According to r2SCAN+U, Sr2CeCrO6 (P21/c) has a mean atoms-in-molecules (AIM) charge on Sr of 1.62 e, a mean atoms-in-molecules (AIM) charge on Ce of 2.30 e, a mean atoms-in-molecules (AIM) charge on Cr of 2.10 e and a mean atoms-in-molecules (AIM) charge on O of -1.27 e.

At the r2SCAN+rVV10 level, Sr4PSe2 (Cmcm, #63) shows a mean atoms-in-molecules (AIM) charge on Sr of 1.38 e, a mean atoms-in-molecules (AIM) charge on P of -2.10 e and a mean atoms-in-molecules (AIM) charge on Se of -1.56 e.

According to r²SCAN, Hf3Pt2CuZn3 (P-62m) has a mean atoms-in-molecules (AIM) charge on Hf of 1.77 e, a mean atoms-in-molecules (AIM) charge on Pt of -2.04 e, a mean atoms-in-molecules (AIM) charge on Cu of -0.78 e and a mean atoms-in-molecules (AIM) charge on Zn of -0.15 e.

At the r2SCAN+rVV10 level, Au2SiTe3 (Imm2, #44) shows a mean atoms-in-molecules (AIM) charge on Au of -0.26 e, a mean atoms-in-molecules (AIM) charge on Si of 0.66 e and a mean atoms-in-molecules (AIM) charge on Te of -0.05 e.